r2SCAN gives hexagonal cesium tantalum sulfide (CsTaS$_3$) (space group P6$_3$mc) a unit cell volume of 287.6 Å³ and a number of atoms in the cell of 10.

MACE-MPA-0 (machine-learned potential) predicts that tetragonal barium hafnium zirconium oxide (Ba$_2$HfZrO$_6$) (space group P4/mmm) has a volume of the conventional unit cell of 151.5 Å³ and a number of formula units Z of 1.

r2SCAN gives cubic Ca$_6$Sn$_2$ON (space group Fm$\bar{3}$m) a unit cell volume (40 atoms) of 911.6 Å³.

r²SCAN-L gives Cr5B3 (space group I4/mcm) a volume of the conventional unit cell (Z = 4) of 291.5 Å³.

PBEsol predicts that TlSbTeO6 (space group P312) has a unit cell volume (Z = 1) of 149.7 Å³.

SevenNet-l3i5 (machine-learned potential) gives W3CoGe2Si6 (space group C2/m) a cell volume V (24 atoms) of 330.1 Å³ and a volume per atom of 13.75 Å³.

r2SCAN predicts that Bi3InO (space group Pm-3m) has a volume of the unit cell of 125.8 Å³, a number of formula units Z of 1 and a volume per atom of 25.16 Å³.

r2SCAN predicts that Ni2WTe2 (space group Pnma) has a cell volume (Z = 4) of 404.8 Å³.

r2SCAN predicts that tetragonal barium iridium oxide (Ba$_{11}$Ir$_4$O$_{24}$) (space group I4$_1$/a) has a volume of the unit cell (156 atoms) of 2519 Å³.

MS-B86bl gives orthorhombic Ta-Rh compound TaRh$_2$ (space group Cmcm) a unit-cell volume of 178.9 Å³, a number of formula units Z of 4 and a volume per atom of 14.91 Å³.

r2SCAN gives orthorhombic calcium gallium silicide (Ca$_4$Ga$_3$Si$_5$) (space group Fmm2) a conventional cell volume (48 atoms) of 1011 Å³.

PET-MAD-S 1.6+D3(BJ) (machine-learned potential) predicts that θ-Al2O3 (space group C2/m) has a volume of the conventional unit cell (Z = 4) of 185.6 Å³ and a volume per atom of 9.279 Å³.